cubic Laves phase EuPt$_2$
functional: r²SCAN
remark: metallic, and in good metals electrons carry most of the heat
PBEsol Wiedemann-Franz electronic thermal conductivity κ$_{el}$ at 300 K: 32 W/mK
bulk-to-shear modulus ratio: 2.34
longitudinal acoustic velocity: 3.85 km/s
sound velocity v$_T$ (shear mode): 2.01 km/s
average sound velocity: 2.24 km/s
Debye temperature (Θ$_D$): 249 K
amorphous limit of the lattice thermal conductivity: 0.61 W/mK

ordered W$_{0.75}$Mo$_{0.25}$Te$_{1.5}$Se$_{0.5}$ (space group No. 156)
functional: r2SCAN+rVV10
elastic shear modulus: 33.3 GPa
tensile modulus: 79.5 GPa
Poisson's ratio σ: 0.19
theoretical density: 8.94 g/cm³
bulk modulus (K): 35.5 GPa
elastic anisotropy (universal index): 2.5

Li2HP3O9 (space group P1)
functional: r2SCAN + SOC
valence-band spin splitting: 1 meV
spin splitting of the conduction band: 0.00 meV

PrPt$_2$(110)/AgAlTe$_2$(101) interface
functional: r2SCAN+rVV10
shortest distance across the interface: 2.42 Å
interface dipole potential: -1.52 eV

La$_2$NBi (space group No. 129)
functional: rev-vdW-DF2
V/N: 28.1 Å³/atom

ordered W$_{0.75}$Mo$_{0.25}$Se$_2$ (space group No. 187), positive charge carriers (holes)
functional: HSE06 + SOC
absolute Seebeck coefficient S(T = 300 K) at doping level N = 1e+18 cm⁻³: 520 μV K⁻¹
absolute Seebeck coefficient S(T = 300 K) at doping level N = 1e+19 cm⁻³: 326 μV K⁻¹
absolute Seebeck coefficient S(T = 300 K) at doping level N = 1e+20 cm⁻³: 156 μV K⁻¹
absolute Seebeck coefficient S(T = 300 K) at doping level N = 1e+21 cm⁻³: 29 μV K⁻¹

Y3AsO7 (space group Cmcm), holes
functional: HSE06 + SOC
absolute Seebeck coefficient S(T = 900 K) at doping level N = 1e+18 cm⁻³: 720 μV K⁻¹
absolute Seebeck coefficient S(T = 900 K) at doping level N = 1e+19 cm⁻³: 522 μV K⁻¹
absolute Seebeck coefficient S(T = 900 K) at doping level N = 1e+20 cm⁻³: 326 μV K⁻¹
absolute Seebeck coefficient S(T = 900 K) at doping level N = 1e+21 cm⁻³: 149 μV K⁻¹

HfMo$_2$O$_8$ (hafnium molybdate) (space group No. 148)
functional: r2SCAN+rVV10
enthalpy of formation: -2.51 eV/atom

L21 Cu2ZnAl (space group Fm-3m)
functional: r²SCAN
mean net atomic charge of Cu from Bader analysis: -0.80 e
mean net atomic charge of Zn from Bader analysis: 0.10 e
mean net atomic charge of Al from Bader analysis: 1.49 e

CaY4Se5 (space group R-3m)
functional: r²SCAN
absorption cross section per particle volume (C$_{abs}$/V) for a small sphere immersed in water, 400 to 700 nm: 43 μm²/μm³
absorption cross section per particle volume (C$_{abs}$/V) for a small sphere immersed in water, 700 to 1350 nm: 7.9 μm²/μm³

ZnIn2SnF6 (space group R-3)
functional: r²SCAN
V/N: 16.0 Å³/atom

NaSr$_2$IO$_6$ (space group No. 14)
functional: r²SCAN
stiffness coefficient c$_{46}$: 3.4 GPa

K$_3$LaF$_6$ (space group No. 12), (010) surface plane, 6.7 Å thick film
functional: HSE06
theoretical minimum vertical band gap: 7.176 eV

C$_{10}$H$_6$N$_2$O$_4$ (space group No. 2), S$_{\mathrm{O}}$ center, Wyckoff position 2i (0.29, 0.43, 0.92), chemical potentials set by the decomposition products
functional: r2SCAN+rVV10 with HSE06 band edges
defect formation energy at the valence band maximum (q = -1): 2.91 eV

Sr$_2$MnTiO$_6$ (space group No. 123)
functional: r2SCAN+U
main component V$_{zz}$ of the EFG tensor at Sr: -0.76 ×10²¹ V/m²
asymmetry parameter η of the Sr EFG tensor: 0.85
absolute value of eQV_zz/h at the strontium nucleus: 5.61 MHz
frequency of the uppermost Sr NQR line: 0.877 MHz
main component V$_{zz}$ of the EFG tensor at Mn: 3.53 ×10²¹ V/m²
asymmetry parameter η of the Mn EFG tensor: 0.00

Hg2GeSe (space group Pmn21)
functional: r2SCAN+rVV10
Hg 5d PDOS at E$_F$ (states/eV/Hg atom): 0.007
Ge 4s PDOS at E$_F$ (states/eV/Ge atom): 0.029
Ge 4p PDOS at E$_F$ (states/eV/Ge atom): 0.057
Se 4p PDOS at E$_F$ (states/eV/Se atom): 0.069

C10H10Na2O8S2 (space group P21/c), C vacancy, site 4e at 0.49 0.13 0.85
functional: DD-RSH-CAM
transition level (0/2-) above E$_v$: 5.14 eV
transition level (0/2-) below E$_c$: 0.30 eV

C$_{12}$H$_{18}$Cd$_3$N$_{12}$O$_2$S$_4$ (space group No. 2)
functional: r2SCAN+rVV10
average electron effective mass: 2.30 m_e

BaZn$_2$O$_3$ (space group No. 71)
functional: r²SCAN
largest phonon frequency in the Brillouin zone: 607 1/cm
highest zone-center longitudinal optical phonon frequency: 607 1/cm
first moment of the normalized phonon density of states: 254 1/cm
Θ$_D$ from the first moment of the phonon DOS: 487 K
max. phononic bandgap width: 20 1/cm
zero-point energy correction: 47.2 meV/atom

Ru$_4$Rh (space group No. 87)
functional: optPBE-vdW
enthalpy of formation: 0.07 eV/atom

Cu4Zr7S16 (space group R3m)
functional: r²SCAN
hole eff. mass (ab plane): 1.1 m_e
c-axis hole mass m$_h$,c: 0.97 m_e

KCdCoCl$_5$ (space group No. 15)
functional: r2SCAN+U+rVV10
VB1–VB2 splitting in the spin channel of the VBM: 0.00 eV

Ba$_3$Al$_2$Sn$_2$ (space group No. 71)
functional: PBEsol + SOC
Drude plasma frequency in the a direction: 2.8 eV
b-axis plasma energy: 2.0 eV
c-axis plasma frequency: 0.73 eV

Ta4Nb3 (space group R-3m)
functional: PBEsol
remark: without LO-TO splitting
maximum zone-center phonon frequency (no LO-TO splitting): 190 1/cm